{"compound": "NbFeB", "space_group": "P6̄2m", "method": "PBE", "remark": "doubtful", "magnetic moment per formula unit [μB]": 0.13}
{"compound": "SnSb₂", "space_group": "P3̄m1", "method": "r²SCAN+rVV10", "magnetic moment per formula unit [μB]": 0.00}
{"compound": "LiScSe₂", "space_group": "P3̄m1", "method": "r2SCAN", "magnetic moment per formula unit [μB]": 0.00}
{"compound": "Sr₂NI", "space_group": "R3̄m", "method": "PBE", "magnetic moment per formula unit [μB]": 0.00}
{"compound": "Co₂Al₃", "space_group": "R3̄m", "method": "PBEsol", "remark": "another spin order may be lower", "magnetic moment per formula unit [μB]": 1.04}
{"compound": "Co2NiIn3", "space_group": "P-3m1", "method": "LDA (VWN)", "remark": "another spin order may be lower", "magnetic moment per formula unit [μB]": 1.52}
{"compound": "Ga₄BiAs₃", "space_group": "P4̄3m", "method": "r²SCAN+rVV10", "magnetic moment per formula unit [μB]": 0.00}
{"compound": "ZrNbFe4", "space_group": "F-43m", "method": "LAK", "magnetic moment per formula unit [μB]": 7.82}
{"compound": "Ag2BrCl", "space_group": "R-3m", "method": "HSE06", "magnetic moment per formula unit [μB]": 0.00}
{"compound": "FePdF₄", "space_group": "P3̄", "method": "r²SCAN+U", "magnetic moment per formula unit [μB]": 1.67}
{"compound": "Sc₂Sn₃N₄", "space_group": "P2₁/m", "method": "r²SCAN+rVV10", "magnetic moment per formula unit [μB]": 0.00}
{"compound": "KLiO", "space_group": "P4/nmm", "method": "r2SCAN", "magnetic moment per formula unit [μB]": 0.00}
{"compound": "TaNbSe₂Cl₂", "space_group": "P3m1", "method": "optB86b-vdW", "magnetic moment per formula unit [μB]": 0.00}
{"compound": "Tl₂PdBr₄", "space_group": "P4/mmm", "method": "r²SCAN+rVV10", "magnetic moment per formula unit [μB]": 0.00}
{"compound": "gamma-TiCu", "space_group": "P4/nmm", "method": "r2SCAN", "magnetic moment per formula unit [μB]": 0.00}
{"compound": "RbCoAlAs₂", "space_group": "P4₂/mmc", "method": "r²SCAN+rVV10", "magnetic moment per formula unit [μB]": 0.00}
{"compound": "AgBi3", "space_group": "Cmce", "method": "r²SCAN+rVV10", "magnetic moment per formula unit [μB]": 0.00}
{"compound": "TlLaCd₂Se₄", "space_group": "R3̄m", "method": "r²SCAN+rVV10", "magnetic moment per formula unit [μB]": 0.00}
{"compound": "Hg₂Au₂O₇", "space_group": "Fd3̄m", "method": "r2SCAN", "magnetic moment per formula unit [μB]": 0.00}
{"compound": "Ti2CBi2", "space_group": "R-3m", "method": "r2SCAN", "magnetic moment per formula unit [μB]": 0.00}
{"compound": "Co₄Ir₅", "space_group": "I4/mmm", "method": "r2SCAN", "magnetic moment per formula unit [μB]": 0.00}
{"compound": "Hf5ZnTe2", "space_group": "I4/mcm", "method": "r²SCAN+rVV10", "magnetic moment per formula unit [μB]": 0.00}
{"compound": "V4SiC2S", "space_group": "P-6m2", "method": "r2SCAN", "magnetic moment per formula unit [μB]": 0.00}
{"compound": "SrAc₂O₄", "space_group": "I4̄2d", "method": "r2SCAN", "magnetic moment per formula unit [μB]": 0.00}